First-principles data

Calculations on Ti₃ZnB₄ in Pmmm with PBEsol yield an electron-phonon resistivity at 300 K along the direction of highest conductivity of 12.11 μΩ·cm, a maximum-to-minimum directional resistivity ratio of 2.49, a phonon-limited electrical resistivity at 77 K from the Ziman formula of 0.89 μΩ·cm, a phonon-limited TCR at 300 K of 0.505 % per K, a Drude scattering time τ at 300 K of 39.4 fs and a PBEsol plasma energy of 2.75 eV. With PBEsol, we obtain for LaZnAl₃ in I4mm an electron-phonon resistivity at 300 K along the direction of highest conductivity of 23.73 μΩ·cm, a maximum-to-minimum directional resistivity ratio of 1.18, a phonon-limited electrical resistivity at 77 K from the Ziman formula of 3.74 μΩ·cm, a phonon-limited TCR at 300 K of 0.37 % per K, a Drude scattering time τ at 300 K of 17.2 fs and a PBEsol plasma energy of 3.37 eV.